Simulation summary

| Compound | Space group | Case | Theory | Result |
|---|---|---|---|---|
| BaSrY₂O₅ | P1̄ | P1̄ atomic arrangement with 0% mixed pairs | r2SCAN meta-GGA | formation enthalpy -3.44 eV atom⁻¹ |
| Bi₂Sb₂Te₃Se₃ | R3m | absolute temperature 300 K | r²SCAN+rVV10 | phonon thermal conductivity 1.5 W/(m K); κL (isotopically pure) 1.5 W/(m K); polycrystalline lattice thermal conductivity (100 nm grain size) 1.1 W/(m K); lattice contribution to the thermal diffusivity 1.1 mm²/s; heat capacity at constant volume (Cv) 1.31 MJ/(m³ K); mode-heat-capacity-weighted average anharmonic linewidth as a percentage of frequency 3.7 |
| YMoF₆ | R3̄ | - | r²SCAN+U | minimum molybdenum–fluorine bond distance d_min 2.06 angstrom; minimum yttrium–fluorine bond distance d_min 2.17 angstrom |
| NaSrCO₃F | P6̄m2 | - | SevenNet-l3i5 (machine-learned potential) | V/N 16.0 A^3/atom |